{"formula": "zinc-blende GaSb", "sg": "F-43m", "case": "Be on Ga's site next to Te on Sb's site", "xc": "r²SCAN", "lowest energy found relative to the nearest pair (charge 0, 5.09 Å apart) [eV]": 0.15}
{"formula": "β-Si3N4", "sg": "P63/m", "case": "germanium dopant on a silicon site next to a phosphorus dopant on a silicon site", "xc": "r²SCAN", "lowest energy found relative to the nearest pair (charge +1, 3.89 Å apart) [eV]": 0.09}
{"formula": "cubic diamond (C)", "case": "substitutional beryllium next to substitutional oxygen", "xc": "r²SCAN", "lowest energy found relative to the nearest pair (charge 0, 2.52 Å apart) [eV]": 3.34, "lowest energy found relative to the nearest pair (charge 0, 2.95 Å apart) [eV]": 3.48, "lowest energy found relative to the nearest pair (charge 0, 3.56 Å apart) [eV]": 4.41}
{"formula": "HfSiO4", "sg": "I41/amd", "case": "N on O's site next to Ti on Hf's site", "xc": "r²SCAN", "lowest energy found relative to the nearest pair (charge -1, 4.04 Å apart) [eV]": 0.60, "lowest energy found relative to the nearest pair (charge -1, 4.24 Å apart) [eV]": 0.58, "lowest energy found relative to the nearest pair (charge -1, 4.35 Å apart) [eV]": 0.59, "lowest energy found relative to the nearest pair (charge -1, 4.53 Å apart) [eV]": 0.51, "lowest energy found relative to the nearest pair (charge -1, 4.89 Å apart) [eV]": 0.57}